crystal; space group; functional; total spin moment [μB/formula unit]
Sc3PdAl2; Fd-3m; r²SCAN; 0.77